Simulation summary

R-3m CuGaO2(01-12) on P4/nmm AgLaOS(001) by r2SCAN+rVV10 → shortest distance across 2.36 Å, interface dipole 0.255 eV
Mo (space group Im-3m), calcium dissolved at low concentration by DFT (r2SCAN) (remark: it replaces Mo) → heat of solution from its element 2.74 eV, heat of solution at saturation 2.74 eV, change of volume 5.6 Å³ per solute atom, strongest binding with a neighbouring vacancy 0.62 eV